Crystal & Space group & Functional & Remark & Result \\
\hline
gallium monoxide (GaO) & Immm & GFN1-xTB (tight binding) & doubtful: it relaxed to a cell whose proportions differ from the given one's by over 8% & volume of the conventional unit cell 116.4 Å³; number of atoms in the cell 8 \\
CsKS & P4/nmm & r²SCAN+rVV10 & - & unit cell volume (6 atoms) 209.7 Å³; volume per atom 34.95 Å³ \\
PtAg$_2$ & P-3m1 & OFR2 & - & cell volume V (Z = 1) 47.91 Å³; volume per atom 15.97 Å³ \\
LiAl(PO$_4$)(OH) & P-1 & B3LYP & - & unit cell volume (18 atoms) 164.5 Å³ \\
Cs$_3$RhTl$_4$ & P4/mmm & r2SCAN meta-GGA & - & unit cell volume 757.4 Å³; number of formula units Z 2 \\
Y$_3$MgFe$_8$ & R3m & r2SCAN meta-GGA & - & unit cell volume (hexagonal axes, Z = 3) 582.5 Å³; volume per atom 16.18 Å³ \\
Bi2Ge2Se7 & C2/m & DFT-LDA & doubtful: it relaxed to a cell whose proportions differ from the given one's by over 8% & cell volume V 634.1 Å³; number of formula units Z 2 \\
TiTa4S10 & C2/m & r²SCAN+rVV10 & - & volume of the unit cell 582.6 Å³; number of formula units Z 2 \\
Cd$_2$Zn$_2$Se$_3$Te & P3m1 & DFT (PBEsol) & - & volume of the unit cell 211.9 Å³; number of atoms in the cell 8; volume per atom 26.48 Å³ \\
fluorite CdF2 & Fm-3m & DFT (PBEsol) & - & unit cell volume (12 atoms) 155.4 Å³ \\
lithium gallium sulfide (LiGaS$_2$) & Pmn2$_1$ & SOGGA & - & volume of the unit cell (Z = 2) 157.5 Å³ \\
W$_3$O$_7$(PO$_4$) & P2$_1$2$_1$2$_1$ & r²SCAN+U & - & volume of the unit cell 826.2 Å³; number of formula units Z 4 \\